When MgMn2As2 [P-3m1] is calculated with r2SCAN meta-GGA, the magnetic moment per atom is 0.0 μ_B/atom.
We ran r2SCAN meta-GGA on SrAl2O(BO3)2 [R-3c] and found that its magnetic moment per atom is 0.0 μ_B/atom.